Calculated properties

* orthorhombic La₃Cu₄Si₄ (Immm): r2SCAN meta-GGA unit cell volume 426.8 Å³, number of formula units Z 2
* trigonal Hf₂ZrTiCl₁₂ (P3̄1m): PBE+D3(BJ) unit cell volume 407.3 Å³, number of formula units Z 1, volume per atom 25.45 Å³
* orthorhombic IrPtCuAl (Pmmm): DFT (PBEsol) unit cell volume 53.19 Å³, number of atoms in the cell 4
* monoclinic Mg₁₆CuAl₁₂ (Cm): r2SCAN meta-GGA unit cell volume (58 atoms) 1121 Å³
* sphalerite (zinc sulfide): DFT (PBEsol) unit cell volume 153.2 Å³, number of formula units Z 4
* tetragonal PbTiO₃ (lead titanate) (P4mm): PET-OMAD-S (machine-learned potential) unit cell volume (Z = 1) 63.17 Å³
* tetragonal CaCuRuGe₂ (I4̄m2): MACE-MPA-0 (machine-learned potential) unit cell volume 178.9 Å³, number of formula units Z 2
* CdZnTe2 (P3m1): PET-OMat-S (machine-learned potential) unit cell volume 394.7 Å³, number of atoms in the cell 12
* triclinic Mg₂WMo₅Se₈ (P1): r2SCAN meta-GGA unit cell volume 334.4 Å³, number of atoms in the cell 16
* TiMoN2 (P-6m2): PET-MAD-S 1.6 (machine-learned potential) unit cell volume (Z = 2) 78.56 Å³
* CuAu-ordered GaAlAs2 (P-4m2): r2SCAN meta-GGA unit cell volume 91.24 Å³, number of atoms in the cell 4
* ZrHfO4 (I-4m2): PBEsol+U unit cell volume 168.7 Å³, number of atoms in the cell 12